## Mg₃Co₄Si₄ (space group I-43m, no. 217)
r2SCAN meta-GGA results
plasma energy ħω_p: 3.40 eV
square root of the mean-square Fermi velocity: 4.03 ×10⁵ m/s
ρλ: 17.5 ×10⁻¹⁶ Ω m²

## Ca₃PtSi₃ (space group C2/m, no. 12)
r2SCAN meta-GGA results
plasma energy ħω_p: 2.96 eV
square root of the mean-square Fermi velocity: 5.02 ×10⁵ m/s
ρλ: 29.5 ×10⁻¹⁶ Ω m²
lowest free-carrier plasma energy: 2.01 eV
plasma frequency along the direction where it is highest: 4.08 eV
figure of merit ρλ along the optimal transport axis: 16.8 ×10⁻¹⁶ Ω m²

## MgIrZnSi (space group P-3m1, no. 164)
r2SCAN meta-GGA results
plasma energy ħω_p: 5.40 eV
square root of the mean-square Fermi velocity: 10.3 ×10⁵ m/s
ρλ: 18.2 ×10⁻¹⁶ Ω m²
lowest free-carrier plasma energy: 0.89 eV
plasma frequency along the direction where it is highest: 6.58 eV
figure of merit ρλ along the optimal transport axis: 12.2 ×10⁻¹⁶ Ω m²

## Nb5Sn2Ge (space group I4/mcm)
r2SCAN meta-GGA results
plasma energy ħω_p: 3.03 eV
square root of the mean-square Fermi velocity: 3.34 ×10⁵ m/s
ρλ: 19.9 ×10⁻¹⁶ Ω m²
lowest free-carrier plasma energy: 2.82 eV
plasma frequency along the direction where it is highest: 3.41 eV
figure of merit ρλ along the optimal transport axis: 18.0 ×10⁻¹⁶ Ω m²

## ScZr₂Ir₃ (space group P-3m1, no. 164)
r2SCAN meta-GGA results
plasma energy ħω_p: 6.17 eV
square root of the mean-square Fermi velocity: 5.62 ×10⁵ m/s
ρλ: 7.67 ×10⁻¹⁶ Ω m²
lowest free-carrier plasma energy: 6.16 eV
plasma frequency along the direction where it is highest: 6.17 eV
figure of merit ρλ along the optimal transport axis: 7.63 ×10⁻¹⁶ Ω m²

## La₃Au₈Sn₃ (space group Immm, no. 71)
r2SCAN meta-GGA results
plasma energy ħω_p: 3.20 eV
square root of the mean-square Fermi velocity: 4.81 ×10⁵ m/s
ρλ: 24.5 ×10⁻¹⁶ Ω m²
lowest free-carrier plasma energy: 2.89 eV
plasma frequency along the direction where it is highest: 3.73 eV
figure of merit ρλ along the optimal transport axis: 18.2 ×10⁻¹⁶ Ω m²

## Ca₄MgCu (space group F-43m, no. 216)
r2SCAN meta-GGA results
plasma energy ħω_p: 2.54 eV
square root of the mean-square Fermi velocity: 2.89 ×10⁵ m/s
ρλ: 23.4 ×10⁻¹⁶ Ω m²

## Mn3Pt4Cu (space group Pmmm)
r2SCAN meta-GGA results
plasma energy ħω_p: 4.42 eV
square root of the mean-square Fermi velocity: 6.89 ×10⁵ m/s
ρλ: 18.3 ×10⁻¹⁶ Ω m²
lowest free-carrier plasma energy: 3.93 eV
plasma frequency along the direction where it is highest: 5.01 eV
figure of merit ρλ along the optimal transport axis: 14.5 ×10⁻¹⁶ Ω m²

## YAuIn₂ (space group Cmcm, no. 63)
r2SCAN meta-GGA results
plasma energy ħω_p: 3.84 eV
square root of the mean-square Fermi velocity: 5.73 ×10⁵ m/s
ρλ: 21.2 ×10⁻¹⁶ Ω m²
lowest free-carrier plasma energy: 3.46 eV
plasma frequency along the direction where it is highest: 4.36 eV
figure of merit ρλ along the optimal transport axis: 15.8 ×10⁻¹⁶ Ω m²

## NiPtO4 (space group Cmmm)
r2SCAN+U results
plasma energy ħω_p: 0.78 eV
square root of the mean-square Fermi velocity: 2.59 ×10⁵ m/s
ρλ: 229 ×10⁻¹⁶ Ω m²
lowest free-carrier plasma energy: 0.35 eV
plasma frequency along the direction where it is highest: 0.99 eV
figure of merit ρλ along the optimal transport axis: 147 ×10⁻¹⁶ Ω m²

## WRh2Pt (space group Amm2)
r2SCAN meta-GGA results
plasma energy ħω_p: 2.96 eV
square root of the mean-square Fermi velocity: 2.75 ×10⁵ m/s
ρλ: 17.4 ×10⁻¹⁶ Ω m²
lowest free-carrier plasma energy: 2.26 eV
plasma frequency along the direction where it is highest: 3.30 eV
figure of merit ρλ along the optimal transport axis: 14.8 ×10⁻¹⁶ Ω m²

## ordered Ta₀.₅Nb₀.₅Fe₂ (space group F-43m, no. 216)
r2SCAN meta-GGA results
plasma energy ħω_p: 4.14 eV
square root of the mean-square Fermi velocity: 2.92 ×10⁵ m/s
ρλ: 9.04 ×10⁻¹⁶ Ω m²
degree of transport spin polarisation: 12 %

## Mg3PdPt2 (space group Cmmm)
r2SCAN meta-GGA results
plasma energy ħω_p: 6.40 eV
square root of the mean-square Fermi velocity: 11.1 ×10⁵ m/s
ρλ: 13.7 ×10⁻¹⁶ Ω m²
lowest free-carrier plasma energy: 5.85 eV
plasma frequency along the direction where it is highest: 7.38 eV
figure of merit ρλ along the optimal transport axis: 10.3 ×10⁻¹⁶ Ω m²

## Rh₄InSb₃ (space group Pm, no. 6)
r2SCAN meta-GGA results
plasma energy ħω_p: 3.40 eV
square root of the mean-square Fermi velocity: 6.71 ×10⁵ m/s
ρλ: 29.5 ×10⁻¹⁶ Ω m²
lowest free-carrier plasma energy: 2.46 eV
plasma frequency along the direction where it is highest: 4.58 eV
figure of merit ρλ along the optimal transport axis: 16.3 ×10⁻¹⁶ Ω m²

## La2AgGa3Al4 (space group P-4m2)
r2SCAN meta-GGA results
plasma energy ħω_p: 2.69 eV
square root of the mean-square Fermi velocity: 4.94 ×10⁵ m/s
ρλ: 38.7 ×10⁻¹⁶ Ω m²
lowest free-carrier plasma energy: 1.79 eV
plasma frequency along the direction where it is highest: 3.04 eV
figure of merit ρλ along the optimal transport axis: 31.3 ×10⁻¹⁶ Ω m²

## Sr₂Ca₃Mg (space group Cmmm, no. 65)
r2SCAN meta-GGA results
plasma energy ħω_p: 2.65 eV
square root of the mean-square Fermi velocity: 3.32 ×10⁵ m/s
ρλ: 25.1 ×10⁻¹⁶ Ω m²
lowest free-carrier plasma energy: 2.60 eV
plasma frequency along the direction where it is highest: 2.72 eV
figure of merit ρλ along the optimal transport axis: 24.2 ×10⁻¹⁶ Ω m²

## InGa₁₄Sn (space group Amm2, no. 38)
r2SCAN meta-GGA results
plasma energy ħω_p: 7.19 eV
square root of the mean-square Fermi velocity: 10.5 ×10⁵ m/s
ρλ: 10.8 ×10⁻¹⁶ Ω m²
lowest free-carrier plasma energy: 6.02 eV
plasma frequency along the direction where it is highest: 9.03 eV
figure of merit ρλ along the optimal transport axis: 7.36 ×10⁻¹⁶ Ω m²

## SrAu₁₀Ga₂ (space group Fmmm, no. 69)
r2SCAN meta-GGA results
plasma energy ħω_p: 4.78 eV
square root of the mean-square Fermi velocity: 7.96 ×10⁵ m/s
ρλ: 18.3 ×10⁻¹⁶ Ω m²
lowest free-carrier plasma energy: 3.99 eV
plasma frequency along the direction where it is highest: 5.30 eV
figure of merit ρλ along the optimal transport axis: 14.8 ×10⁻¹⁶ Ω m²

## Ti6InGa (space group Pm-3)
r2SCAN meta-GGA results
plasma energy ħω_p: 2.07 eV
square root of the mean-square Fermi velocity: 1.59 ×10⁵ m/s
ρλ: 20.6 ×10⁻¹⁶ Ω m²

## Ba₄SbI₃ (space group P2/c, no. 13)
r2SCAN+rVV10 results
plasma energy ħω_p: 3.09 eV
square root of the mean-square Fermi velocity: 5.77 ×10⁵ m/s
ρλ: 31.2 ×10⁻¹⁶ Ω m²
lowest free-carrier plasma energy: 2.88 eV
plasma frequency along the direction where it is highest: 3.25 eV
figure of merit ρλ along the optimal transport axis: 28.5 ×10⁻¹⁶ Ω m²

## CrNi₂Ru (space group Pmmn, no. 59)
r2SCAN meta-GGA results
plasma energy ħω_p: 2.45 eV
square root of the mean-square Fermi velocity: 1.63 ×10⁵ m/s
ρλ: 15.3 ×10⁻¹⁶ Ω m²
lowest free-carrier plasma energy: 2.16 eV
plasma frequency along the direction where it is highest: 2.63 eV
figure of merit ρλ along the optimal transport axis: 13.6 ×10⁻¹⁶ Ω m²

## BaMg₃In₂ (space group C2/m, no. 12)
r2SCAN meta-GGA results
plasma energy ħω_p: 3.39 eV
square root of the mean-square Fermi velocity: 5.06 ×10⁵ m/s
ρλ: 23.6 ×10⁻¹⁶ Ω m²
lowest free-carrier plasma energy: 2.74 eV
plasma frequency along the direction where it is highest: 3.98 eV
figure of merit ρλ along the optimal transport axis: 17.9 ×10⁻¹⁶ Ω m²

## Zr₆CoRh (space group I4/mmm, no. 139)
r2SCAN meta-GGA results
plasma energy ħω_p: 3.48 eV
square root of the mean-square Fermi velocity: 3.71 ×10⁵ m/s
ρλ: 16.2 ×10⁻¹⁶ Ω m²
lowest free-carrier plasma energy: 2.97 eV
plasma frequency along the direction where it is highest: 3.71 eV
figure of merit ρλ along the optimal transport axis: 14.2 ×10⁻¹⁶ Ω m²

## SrRuAsF (space group P4/nmm)
r2SCAN meta-GGA results
plasma energy ħω_p: 2.45 eV
square root of the mean-square Fermi velocity: 4.54 ×10⁵ m/s
ρλ: 39.6 ×10⁻¹⁶ Ω m²
lowest free-carrier plasma energy: 0.13 eV
plasma frequency along the direction where it is highest: 3.00 eV
figure of merit ρλ along the optimal transport axis: 26.4 ×10⁻¹⁶ Ω m²

## InGaSn (space group I4mm, no. 107)
r2SCAN meta-GGA results
plasma energy ħω_p: 9.25 eV
square root of the mean-square Fermi velocity: 13.5 ×10⁵ m/s
ρλ: 8.18 ×10⁻¹⁶ Ω m²
lowest free-carrier plasma energy: 7.27 eV
plasma frequency along the direction where it is highest: 10.09 eV
figure of merit ρλ along the optimal transport axis: 7.10 ×10⁻¹⁶ Ω m²

## Ca₃MnP₃ (space group Imm2, no. 44)
r2SCAN meta-GGA results
plasma energy ħω_p: 2.06 eV
square root of the mean-square Fermi velocity: 3.88 ×10⁵ m/s
ρλ: 46.8 ×10⁻¹⁶ Ω m²
lowest free-carrier plasma energy: 0.90 eV
plasma frequency along the direction where it is highest: 3.02 eV
figure of merit ρλ along the optimal transport axis: 23.1 ×10⁻¹⁶ Ω m²

## CrFeNi₂ (space group P4/mmm, no. 123)
r2SCAN meta-GGA results
plasma energy ħω_p: 3.36 eV
square root of the mean-square Fermi velocity: 3.25 ×10⁵ m/s
ρλ: 17.6 ×10⁻¹⁶ Ω m²
lowest free-carrier plasma energy: 3.25 eV
plasma frequency along the direction where it is highest: 3.59 eV
figure of merit ρλ along the optimal transport axis: 14.9 ×10⁻¹⁶ Ω m²

## NbPdPt (space group Imm2, no. 44)
r2SCAN meta-GGA results
plasma energy ħω_p: 6.13 eV
square root of the mean-square Fermi velocity: 6.23 ×10⁵ m/s
ρλ: 8.39 ×10⁻¹⁶ Ω m²
lowest free-carrier plasma energy: 4.06 eV
plasma frequency along the direction where it is highest: 7.74 eV
figure of merit ρλ along the optimal transport axis: 5.39 ×10⁻¹⁶ Ω m²

## LaIrSn₂ (space group Immm, no. 71)
r2SCAN meta-GGA results
plasma energy ħω_p: 2.76 eV
square root of the mean-square Fermi velocity: 4.30 ×10⁵ m/s
ρλ: 29.9 ×10⁻¹⁶ Ω m²
lowest free-carrier plasma energy: 1.76 eV
plasma frequency along the direction where it is highest: 4.04 eV
figure of merit ρλ along the optimal transport axis: 14.9 ×10⁻¹⁶ Ω m²

## BiU3O4 (space group P4/mmm)
r2SCAN+U results
plasma energy ħω_p: 2.25 eV
square root of the mean-square Fermi velocity: 3.14 ×10⁵ m/s
ρλ: 39.9 ×10⁻¹⁶ Ω m²
lowest free-carrier plasma energy: 0.74 eV
plasma frequency along the direction where it is highest: 2.71 eV
figure of merit ρλ along the optimal transport axis: 29.2 ×10⁻¹⁶ Ω m²

## ZrVIr (space group Imma, no. 74)
r2SCAN meta-GGA results
plasma energy ħω_p: 4.02 eV
square root of the mean-square Fermi velocity: 4.05 ×10⁵ m/s
ρλ: 12.6 ×10⁻¹⁶ Ω m²
lowest free-carrier plasma energy: 3.59 eV
plasma frequency along the direction where it is highest: 4.39 eV
figure of merit ρλ along the optimal transport axis: 10.2 ×10⁻¹⁶ Ω m²

## Ir₃ZnB₂ (space group Pmma, no. 51)
r2SCAN meta-GGA results
plasma energy ħω_p: 4.79 eV
square root of the mean-square Fermi velocity: 6.03 ×10⁵ m/s
ρλ: 13.5 ×10⁻¹⁶ Ω m²
lowest free-carrier plasma energy: 3.49 eV
plasma frequency along the direction where it is highest: 5.65 eV
figure of merit ρλ along the optimal transport axis: 9.88 ×10⁻¹⁶ Ω m²